Simulation summary

| Crystal | Symmetry | Theory | Result |
|---|---|---|---|
| Eu₂NiRhIn₄ | Amm2 | r2SCAN meta-GGA | ρλ figure of merit along the worst transport axis 21.2 ×10⁻¹⁶ Ω m²; current spin polarisation P -31 % |
| SrAu₁₀Ge₂ | Fmmm | r2SCAN meta-GGA | ρλ figure of merit along the worst transport axis 20.9 ×10⁻¹⁶ Ω m² |
| Tl₅Cd₂Cl₁₂ | C2/m | r2SCAN+rVV10 | ρλ figure of merit along the worst transport axis 554 ×10⁻¹⁶ Ω m²; current spin polarisation P -92 % |
| Ba₂YCr₃O₈ | P4/mmm | r2SCAN+U | ρλ figure of merit along the worst transport axis 702 ×10⁻¹⁶ Ω m²; current spin polarisation P 43 % |
| ScVPd₆ | P4/mmm | r2SCAN meta-GGA | ρλ figure of merit along the worst transport axis 45.0 ×10⁻¹⁶ Ω m² |
| Ca₃IrAg₂ | Cmmm | r2SCAN meta-GGA | ρλ figure of merit along the worst transport axis 22.3 ×10⁻¹⁶ Ω m² |
| PrCoAl₄ | Pmma | r2SCAN meta-GGA | ρλ figure of merit along the worst transport axis 58.6 ×10⁻¹⁶ Ω m² |
| Fe₂Rh₅Cu | I4/mmm | r2SCAN meta-GGA | ρλ figure of merit along the worst transport axis 9.97 ×10⁻¹⁶ Ω m²; current spin polarisation P 16 % |
| CsRb₆Au₂O | P1 | r2SCAN meta-GGA | ρλ figure of merit along the worst transport axis 86.7 ×10⁻¹⁶ Ω m² |
| Ni₈AlSi₂ | Immm | r2SCAN meta-GGA | ρλ figure of merit along the worst transport axis 19.5 ×10⁻¹⁶ Ω m² |
| YScSn₂ | Pmc2₁ | r2SCAN meta-GGA | ρλ figure of merit along the worst transport axis 68.5 ×10⁻¹⁶ Ω m² |
| MgPd8Au2 | C2/m | r2SCAN meta-GGA | ρλ figure of merit along the worst transport axis 14.3 ×10⁻¹⁶ Ω m²; current spin polarisation P 19 % |
| CaLa₂Au₃ | P4/mmm | r2SCAN meta-GGA | ρλ figure of merit along the worst transport axis 19.1 ×10⁻¹⁶ Ω m² |
| Sc₂HfCu₄Ge₄ | Immm | r2SCAN meta-GGA | ρλ figure of merit along the worst transport axis 36.0 ×10⁻¹⁶ Ω m² |
| La2RuAgIn | P21/m | r2SCAN meta-GGA | ρλ figure of merit along the worst transport axis 31.3 ×10⁻¹⁶ Ω m² |
| Mg₁₄NiZn | Amm2 | r2SCAN meta-GGA | ρλ figure of merit along the worst transport axis 16.1 ×10⁻¹⁶ Ω m² |
| NiRh2Pt6 | C2/m | r2SCAN meta-GGA | ρλ figure of merit along the worst transport axis 8.83 ×10⁻¹⁶ Ω m²; current spin polarisation P -8 % |
| eta-AuSn₄ | Ccce | r2SCAN meta-GGA | ρλ figure of merit along the worst transport axis 16.1 ×10⁻¹⁶ Ω m² |
| Rh₆B₂P | C2/m | r2SCAN meta-GGA | ρλ figure of merit along the worst transport axis 14.0 ×10⁻¹⁶ Ω m² |
| Zr₆Ru₅Pt | Immm | r2SCAN meta-GGA | ρλ figure of merit along the worst transport axis 15.5 ×10⁻¹⁶ Ω m² |
| LaCu3Al2 | Cmmm | r2SCAN meta-GGA | ρλ figure of merit along the worst transport axis 14.6 ×10⁻¹⁶ Ω m² |
| AgGeTeSe | P4mm | r2SCAN+rVV10 | ρλ figure of merit along the worst transport axis 699 ×10⁻¹⁶ Ω m² |
| Pt3Sn4 | C2/m | r2SCAN meta-GGA | ρλ figure of merit along the worst transport axis 34.7 ×10⁻¹⁶ Ω m² |
| ScTi₃Fe₈ | R3m | r2SCAN meta-GGA | ρλ figure of merit along the worst transport axis 16.1 ×10⁻¹⁶ Ω m²; current spin polarisation P 14 % |
| GaHfTa₂N₂ | P6₃/mmc | r2SCAN meta-GGA | ρλ figure of merit along the worst transport axis 21.7 ×10⁻¹⁶ Ω m² |
| Hf2Pd9Cu | P4/mmm | r2SCAN meta-GGA | ρλ figure of merit along the worst transport axis 33.7 ×10⁻¹⁶ Ω m² |
| ZnGa5Sn | P4/mmm | r2SCAN meta-GGA | ρλ figure of merit along the worst transport axis 9.04 ×10⁻¹⁶ Ω m² |
| ScCu₃Zn₉ | C2/m | r2SCAN meta-GGA | ρλ figure of merit along the worst transport axis 12.6 ×10⁻¹⁶ Ω m² |
| Hf₄In₅Ga₂ | P2/m | r2SCAN meta-GGA | ρλ figure of merit along the worst transport axis 59.1 ×10⁻¹⁶ Ω m² |
| Co₂Ni₈Zn | C2/m | r2SCAN meta-GGA | ρλ figure of merit along the worst transport axis 10.2 ×10⁻¹⁶ Ω m²; current spin polarisation P 78 % |
| W₂Mn₃Co | R3̄m | r2SCAN meta-GGA | ρλ figure of merit along the worst transport axis 14.1 ×10⁻¹⁶ Ω m²; current spin polarisation P 15 % |
| Mg₅Ir₂Cu | Pbam | r2SCAN meta-GGA | ρλ figure of merit along the worst transport axis 22.3 ×10⁻¹⁶ Ω m² |